Q: What does r2SCAN give for Ba4VN4 in P-1?
A: The NN V–N separation is 1.81 Å and the NN Ba–N separation is 2.62 Å.

Task: estimate the r2SCAN result for La3RuPt2Sn3 in P-62m.
Answer: NN Ru–Sn separation 2.80 Å, NN Pt–Sn separation 2.95 Å and NN La–Pt separation 3.12 Å

Q: What does r2SCAN give for Y3RuAg2 in P4/mmm?
A: The NN Y–Ru separation is 2.96 Å and the NN Y–Ag separation is 3.11 Å.

Q: What does r²SCAN+rVV10 give for La3BiS6 in R-3?
A: The NN Bi–S separation is 2.76 Å and the NN La–S separation is 2.85 Å.

Task: estimate the r²SCAN+rVV10 result for C15H8Cl2Fe2O7 in P-1.
Answer: NN H–C separation 1.08 Å, NN C–O separation 1.14 Å, nearest-neighbour C–C distance 1.42 Å, NN C–Cl separation 1.74 Å and NN Fe–C separation 1.76 Å

Q: What does r²SCAN+rVV10 give for C15H11NO4 in P-1?
A: The NN H–O separation is 0.99 Å, the NN C–H separation is 1.08 Å, the NN C–O separation is 1.21 Å, the NN C–N separation is 1.36 Å and the nearest-neighbour C–C distance is 1.39 Å.

Task: estimate the r2SCAN result for Yb2Zr4O11 in Cm.
Answer: NN Zr–O separation 2.09 Å and NN Yb–O separation 2.18 Å

Q: What does r²SCAN+rVV10 give for Mg4MnTe4Se in I-4?
A: The NN Mg–Se separation is 2.58 Å and the NN Mn–Te separation is 2.73 Å.

Task: estimate the r2SCAN result for Sc3CuAl3Si2 in P-62m.
Answer: NN Cu–Al separation 2.54 Å, NN Al–Si separation 2.57 Å and NN Sc–Cu separation 2.71 Å

Task: estimate the r2SCAN result for V6Mn5Co in Immm.
Answer: NN V–Mn separation 2.52 Å and NN V–Co separation 2.54 Å

Task: estimate the r2SCAN result for K2Cu2ThS4 in C2/m.
Answer: NN Cu–S separation 2.35 Å, NN Th–S separation 2.78 Å and NN K–S separation 3.19 Å

Task: estimate the r2SCAN result for CeAc2PaN4 in P2/m.
Answer: NN Pa–N separation 2.33 Å, NN Ce–N separation 2.52 Å and NN Ac–N separation 2.74 Å

Task: estimate the r2SCAN result for La2AgZn4In3 in P-4m2.
Answer: NN Zn–In separation 2.59 Å, NN Ag–Zn separation 2.68 Å and NN La–In separation 3.42 Å

Task: estimate the r2SCAN result for FeNi2AuN in P4/mmm.
Answer: NN Ni–N separation 1.92 Å, NN Fe–N separation 1.93 Å and NN Fe–Au separation 2.71 Å

Q: What does r²SCAN+rVV10 give for Rb3TaPo3Se in R3m?
A: The NN Ta–Se separation is 2.36 Å, the NN Ta–Po separation is 2.73 Å and the NN Rb–Se separation is 3.33 Å.

Task: estimate the r2SCAN result for CoNi2PtN in P4/mmm.
Answer: NN Co–N separation 1.86 Å, NN Ni–N separation 1.91 Å and NN Ni–Pt separation 2.67 Å

Q: What does r2SCAN give for La2Rh4GaSb3 in P-4m2?
A: The NN Rh–Ga separation is 2.58 Å, the NN Rh–Sb separation is 2.58 Å and the NN La–Rh separation is 3.39 Å.

Task: estimate the r2SCAN result for Li5InCl8 in F-43m.
Answer: NN Li–Cl separation 2.37 Å and NN In–Cl separation 2.39 Å

Q: What does r2SCAN give for Sc3TiGa4 in Pmma?
A: The NN Sc–Ga separation is 2.84 Å and the NN Ti–Ga separation is 2.86 Å.

Q: What does r²SCAN+rVV10 give for In2SnBr2Cl2 in C2/m?
A: The NN Sn–Cl separation is 2.83 Å, the NN Sn–Br separation is 2.95 Å and the NN In–Br separation is 3.08 Å.

Q: What does r²SCAN+rVV10 give for NaAgGa2Cl8 in P-3?
A: The NN Ga–Cl separation is 2.18 Å, the NN Ag–Cl separation is 2.71 Å and the NN Na–Cl separation is 3.55 Å.

Q: What does r2SCAN give for Fr2ScF5 in P4/mmm?
A: The NN Sc–F separation is 2.00 Å and the NN Fr–F separation is 3.21 Å.

Task: estimate the r2SCAN result for La2MnRh4As3 in P-4m2.
Answer: NN Rh–As separation 2.44 Å, NN Mn–Rh separation 2.49 Å and NN La–As separation 3.22 Å

Q: What does r2SCAN give for Ra2BiTaO6 in C2/m?
A: The NN Ta–O separation is 2.00 Å, the NN Bi–O separation is 2.35 Å and the NN Ra–O separation is 2.93 Å.